PdSe (space group P42/mbc), I on Se's site, site 16i at 0.11 0.82 0.22
functional: HSE06
remark: further charges may be stable
transition level above valence band (+1/0): 0.91 eV
transition level below conduction band (+1/0): 0.01 eV

K$_3$Mg(CO$_3$)(PO$_4$) (space group Pmmn)
functional: HSE06
computed band gap: 6.58 eV

ordered Zn$_{0.75}$Hg$_{0.25}$S$_{0.25}$Se$_{0.75}$ (space group Pm)
functional: PBEsol
hole mass (harmonic mean over directions): 0.177 m_e
median energy of the optical transitions: 4.736 eV

TmBr$_2$F (space group Immm)
functional: r²SCAN+rVV10
remark: 4f levels left out
energy above hull: 35 meV/atom
density: 5.32 g/cm³

La2IBr2 (space group C2/m)
functional: r²SCAN+rVV10
states at the Fermi level per eV per atom of its element (La 5d): 0.79
states at the Fermi level per eV per atom of its element (La 4f): 0.14
states at the Fermi level per eV per atom of its element (I 5p): 0.044
states at the Fermi level per eV per atom of its element (Br 4p): 0.028

Fe$_7$Ni$_2$ (space group P$\bar{3}$m1)
functional: EAM (force field)
remark: without LO-TO splitting
highest zone-center phonon frequency: 276 cm-1

Pt$_2$SOTe$_2$ (space group Cm)
functional: PBEsol
density of states within about 0.4 eV of the Fermi level: 0.289 states/eV per atom

Al$_2$Se$_2$S (space group Imm2), temp. 600 K
functional: r²SCAN+rVV10
lattice thermal conductivity (a): 8.7 W/(m K)
lattice thermal conductivity (b): 4.7 W/(m K)
lattice thermal conductivity (c): 4.1 W/(m K)